First-principles data

Task: estimate the r2SCAN with HSE06 band edges result for the point defect Fe<sub>i</sub> in aluminium nitride.
Answer: acceptor ionization energy (0/−) 5.51 eV and (0/−) CTL below the CBM 0.08 eV

Q: What does r2SCAN+rVV10 with HSE06 band edges give for the point defect Al<sub>Mg</sub> in MgCdTe<sub>2</sub> in P3m1, trigonal?
A: The (+/0) CTL above the VBM is 2.19 eV and the donor ionization energy (+/0) is 0.03 eV.